- zinc-blende CdS (F-43m): r2SCAN root-mean-square displacement of Cd along one axis at 298 K 0.133 Å, root-mean-square displacement of S along one axis at 298 K 0.118 Å
- Ba4CoTa10O30 (Imm2): r2SCAN+U me* along a 0.38 m0, electron effective mass along b 0.46 m0
- Sc4AgIn2Ga (R-3m): r2SCAN (remark: metallic, and in good metals electrons carry most of the heat) ratio of bulk modulus to shear modulus 2.86, longitudinal wave speed cL 4.46 km s⁻¹, shear sound velocity 2.18 km s⁻¹, average elastic wave velocity vm 2.45 km s⁻¹, Debye temp. 265 K, minimum lattice thermal conductivity 0.65 W/m·K
- Ca2Zn7 (R-3m): r2SCAN Ca 3d projected DOS at the Fermi level (states/eV per Ca atom) 0.50, Zn 3d projected DOS at the Fermi level (states/eV per Zn atom) 0.006
- SrSnTeSe (Pmm2): r2SCAN+rVV10 Psp 27.0 μC/cm2, upper bound on the polarization switching barrier 29.5 meV atom⁻¹, upper bound on the polar well depth 29.5 meV atom⁻¹, upper limit of the intrinsic coercive field 9.1 MV/cm, energy difference ΔE (non-polar reference minus polar structure) 29.5 meV atom⁻¹
- film of Cd(10-10) (P6_3/mmc) on Ba2ZnO3(001) (C2/c): r2SCAN+rVV10 minimum atom–atom distance between film and substrate 2.20 Å, interface dipole 1.66 eV
- Bi2(SeO3)2(SeO4) (C2/c): r2SCANh static dielectric constant κ 15.1
- LuPtSn (P-62m): r2SCAN Vzz at the Lu nucleus -8.88 ×10²¹ V/m², EFG asymmetry parameter η at the Lu site 0.96, Lu quadrupolar coupling constant CQ (absolute value) 750 MHz, highest zero-field quadrupole resonance frequency of the Lu nuclei 145 MHz, Vzz at the Sn nucleus 7.53 ×10²¹ V/m², EFG asymmetry parameter η at the Sn site 0.75